{"compound": "ReNiBa2O6", "space_group": "Fm-3m", "method": "r2SCAN+U", "spectral reflectance R(λ) at 450 nm [%]": 20, "spectral reflectance R(λ) at 550 nm [%]": 18, "spectral reflectance R(λ) at 633 nm [%]": 16, "spectral reflectance R(λ) at 650 nm [%]": 15}
{"compound": "Pt6Mg5Ge", "space_group": "Cmmm", "method": "r2SCAN", "principal component of the electric field gradient at the germanium site [×10²¹ V/m²]": 1.02, "asymmetry parameter of the electric field gradient at Ge": 0.44, "unsigned quadrupole coupling constant (QCC) of Ge [MHz]": 4.83, "frequency of the uppermost Ge NQR line [MHz]": 0.792}